Calculated properties

With r2SCAN, we obtain for triclinic Ag5Al4 (space group P-1, triclinic) a perceptual lightness L* of 87, a CIELAB red-green coordinate a* of 1, a yellowness (b*) of -1 and a CIELAB chroma of 2.
Calculations on orthorhombic GeSeTe (space group I212121, orthorhombic) with HSEsol yield a calculated band gap of 0.92 eV.
With r2SCAN, we obtain for orthorhombic SrAu2F8 (space group Pnnm, orthorhombic) a Vzz(Sr) of 3.61 ×10²¹ V/m², an EFG asymmetry parameter η at the Sr site of 0.20, an unsigned quadrupole coupling constant (QCC) of Sr of 26.6 MHz and a highest pure quadrupole resonance frequency of strontium of 4.43 MHz.
Calculations on triclinic Ca2Fe22O33 (space group P1, triclinic) with r2SCAN+U yield a stiffness matrix element C44 of 69.3 GPa, a stiffness matrix element C55 of 66.7 GPa, a stiffness matrix element C66 of 64.1 GPa, a stiffness matrix element C14 of -7.7 GPa, a stiffness matrix element C15 of 0.4 GPa and a stiffness matrix element C16 of -0.5 GPa.
Calculations on tetragonal TaNb4V (space group P4/mmm, tetragonal) with r2SCAN yield a Ta 5d projected DOS at the Fermi level (states/eV per Ta atom) of 0.89, a Nb 4d projected DOS at the Fermi level (states/eV per Nb atom) of 1.08 and a V 3d projected DOS at the Fermi level (states/eV per V atom) of 1.09.
Calculations on La on Ca's site in cubic antiperovskite Ca3GeO (space group Pm-3m) with HSE06 (remark: further charges may be stable) yield a (+/0) charge transition level above the VBM of 0.49 eV and a (+/0) charge transition level below the CBM of 0.00 eV.
With r2SCAN+rVV10, we obtain for a BiBrTe/PtTeSe heterobilayer an E_bind of 13.4 meV/Å², an interlayer distance of 3.50 Å and an interface dipole (ID) of -0.150 eV.
Calculations on rhombohedral Ba4NiFeRe2O12 (space group R-3m, rhombohedral) with r2SCAN yield a mass per unit volume of 7.81 g/cc, an energy above the convex hull of competing phases of 14 meV/atom, a cohesive energy (E_coh) of 5.70 eV/atom and a density of states at the Fermi level of 0.38 per eV per atom.
Calculations on Nb2Se(100) grown on Ag2GeO3(001) with r2SCAN+rVV10 (remark: this method failed a lab check: work of separation) yield an ideal work of separation of 2.13 J/m².
Calculations on the rhombohedral LaNiCuGa(11-20) surface (space group R3m, rhombohedral) (t_film = 4.2 Å) with PBEsol yield a calculated band gap of 0.00 eV.
Calculations on n-type conduction in monoclinic Cu2CdSnSe2S2 (space group C2, monoclinic) with HSE06+SOC yield a maximum S²σ/τ at 900 K for abs(S) ≥ 100 μV/K of 6.6 ×10¹⁰ W/(m K² s).
With Stillinger-Weber (force field), we obtain for orthorhombic Hg4Se3S (space group Amm2, orthorhombic) (pressurized to 1 GPa) a frequency of the lowest Γ-point optical mode (negative values denote imaginary frequencies) of 16.09 cm⁻¹.
With r2SCAN, we obtain for monoclinic Hf2ZrNi4P4 (space group Pm, monoclinic) an optical dielectric constant (real part, 633 nm) of 6.5 and an absorptive part ε2 of the complex permittivity for 633 nm light of 20.
Calculations on tetragonal CdY2ScN (space group P4/mmm, tetragonal) (at the lattice parameters of MgY2ScN) with sX-LDA yield a near-Fermi-level density of states (DOS, window half-width ≈ 0.2 eV) of 0.570 states/eV per atom.
With r2SCAN shifted to the HSE06 gap, we obtain for triclinic Ba9Nb2O(CN2)N8 (space group P-1, triclinic) a refractive index at 589 nm in a direction 42° from the a axis of 2.42, an index of refraction at 589 nm along a principal axis tilted 52° from b of 2.43 and a 589 nm refractive index for polarization 29° off the c-axis of 2.53.
With r2SCAN, we obtain for monoclinic MnGe2 (space group C2/m, monoclinic) a largest magnetic moment from the spin density integrated over an atomic sphere of 2.95 μB.
Calculations on interstitial Mg in monoclinic ZrO2 (space group P21/c) with r2SCAN with HSE06 band edges (remark: further charges may be stable) yield a number of unpaired electrons (q = +2) of 0.00 and a number of unpaired electrons (q = +1) of 1.
With r2SCAN, we obtain for CaB2C2 (space group P4/mbm) a bare Drude plasma energy of 2.31 eV, a ħω of the lowest plasmon of 0.66 eV, an interband transition threshold of 1.02 eV, a width of the transparent window on the high-energy side of the plasmon of 0.36 eV, a percentage of solar radiation absorbed by an opaque slab of 68 % and a light transmittance τv of a 10 nm layer of 59 %.
Calculations on monoclinic Gd2Ag2TeSe3 (space group Cm, monoclinic) with r2SCAN+rVV10 yield a me* at 20° from c of 0.35 m0, a conduction-band effective mass at 2° from [101] of 0.40 m0 and a me* along b of 0.78 m0.
Calculations on hexagonal ZrTiCSe (space group P-6m2, hexagonal) with r2SCAN yield a Vzz(Zr) of 2.05 ×10²¹ V/m², an EFG asymmetry parameter η at the Zr site of 0.00, an unsigned quadrupole coupling constant (QCC) of Zr of 8.74 MHz, a highest pure quadrupole resonance frequency of zirconium of 2.62 MHz, a Vzz(Ti) of 0.72 ×10²¹ V/m² and an EFG asymmetry parameter η at the Ti site of 0.00.
Calculations on hexagonal HfGe2 (hafnium digermanide) (space group P6222, hexagonal) with r2SCAN yield an optical dielectric constant (real part, 633 nm) of 1.6 and an absorptive part ε2 of the complex permittivity for 633 nm light of 32.
Calculations on wurtzite zinc sulfide (space group P63mc, hexagonal) with DD-RSH-CAM with spin-orbit coupling yield a calculated band gap of 4.03 eV. In the lab, it shows a band gap of 3.91 eV (2H, 2 K, gap at Gamma).
Calculations on Ti2NiGa (space group P4/mmm) with r2SCAN yield an asymptotic Curie temperature of 192 K.
With r2SCAN, we obtain for hexagonal Zr6RuAl2 (space group P-62m, hexagonal) a bare Drude plasma energy of 3.51 eV, a lowest bare plasma energy over all polarisations of 2.24 eV, a ħω of the lowest plasmon of 15.62 eV, a percentage of solar radiation absorbed by an opaque slab of 42 %, a light transmittance τv of a 10 nm layer of 22 % and a spectral width of the indefinite-permittivity range of 0.00 eV.